DFT results

Q: What does r2SCAN+rVV10 give for 47.7Ga2O3-35.8In2O3-16.5ZnO glass (mol%) (remark: a learned potential made the glass)?
A: The density is 6.003 g/cm³, the Young's modulus is 108.890 GPa, the mean coordination of the cations is 5.004, the mean bond length is 2.018 Å and the formation energy is -1.877 eV/atom.

Q: What does r2SCAN+rVV10 give for CsYBe2Br8 [R-3, no. 148]?
A: The volume is 29.7 Å³ per atom.

Task: estimate the hybrid DFT (HSE06) result for GaTaO3 [C2/m].
Answer: magnetic moment 0.00 μB per atom

Task: estimate the r2SCAN+rVV10 with HSE06 band edges result for P-3m1 Ti2O(10-10) deposited on Cmcm Ta3N5(110) (remark: this method failed a lab check: a barrier's change between two metals on one substrate).
Answer: electron barrier 0.39 eV and hole barrier 1.84 eV

Q: What does r2SCAN+U give for V6O13 [Cm]?
A: The elastic constant (C11) is 282 GPa, the elastic constant (C12) is 128 GPa, the elastic constant (C13) is 93.5 GPa, the elastic constant (C22) is 341 GPa, the elastic constant (C23) is 102 GPa and the elastic constant (C33) is 280 GPa.

Task: estimate the r2SCAN+rVV10 result for La2Sn3Bi3 [Pmmm, no. 47].
Answer: states at the Fermi level per eV per atom of its element (La 5d) 0.48, states at the Fermi level per eV per atom of its element (La 4f) 0.21, states at the Fermi level per eV per atom of its element (Sn 5s) 0.094, states at the Fermi level per eV per atom of its element (Sn 5p) 0.53, states at the Fermi level per eV per atom of its element (Bi 6s) 0.044 and states at the Fermi level per eV per atom of its element (Bi 6p) 0.50

Q: What does hybrid DFT (HSE06) give for IrSbSe [Pca2_1, no. 29]?
A: The theoretical band gap is 1.55 eV.

Q: What does DFT (r2SCAN) give for Mn3SnGe2 [P6/mmm]?
A: The lattice constant a is 5.281 Å, the lattice constant c is 4.016 Å, the density is 7.340 g/cm³ and the mean distance to the nearest neighbour is 2.541 Å.

Task: estimate the r2SCAN+rVV10 result for vanadium monotelluride [P4/nmm, no. 129] (remark: may be too low, without LO-TO splitting).
Answer: highest phonon frequency 301 cm-1

Q: What does PET-MAD-S 1.6 (machine-learned potential) give for LaRuRhAs2 [I-4m2]?
A: The volume is 19.2 Å³ per atom.

Q: What does r2SCAN+U give for CeMn2UO8 [I-4]?
A: The energy above hull is 155 meV/atom and the density is 6.99 g/cm³.

Task: estimate the DFT (r2SCAN) result for Ge2STe [Cm] (+0.5% biaxial strain in the (001) plane) (remark: doubtful: it relaxed to a cell whose proportions differ from the given one's by over 8%).
Answer: theoretical smallest direct gap 0.988 eV

Task: estimate the DFT (r2SCAN) result for LaNiPdSn2 [P4/nmm, no. 129].
Answer: electrons per atom (filled shells, Pd 4d) 9.3, band centre from the Fermi level (filled shells, Pd 4d) -3.13 eV, electrons per atom (filled shells, Sn 5s) 1.4, band centre from the Fermi level (filled shells, Sn 5s) -7.66 eV, electrons per atom (filled shells, Sn 5p) 2.8 and band centre from the Fermi level (filled shells, Sn 5p) -2.82 eV

Q: What does hybrid DFT (HSE06) give for BaCaAuSb [F-43m, no. 216]?
A: The theoretical band gap is 0.82 eV.

Q: What does DFT (r2SCAN) give for Y3ScO6 [R-3, no. 148]?
A: The bulk over shear modulus is 2.28, the longitudinal sound speed is 7.17 km/s, the transverse sound speed is 3.77 km/s, the mean sound speed is 4.22 km/s, the Debye temperature is 520 K and the minimum lattice thermal conductivity is 1.4 W/(m K).

Q: What does DFT (r2SCAN) give for La2Ir4SnGe3 [P-4m2, no. 115]?
A: The unscreened plasma energy of free electrons is 3.78 eV, the least unscreened plasma energy over polarisations is 2.30 eV, the lowest plasmon is 15.85 eV, the sunlight absorbed by an opaque piece is 46 %, the daylight through a 10 nm film is 28 % and the width of hyperbolic range is 0.13 eV.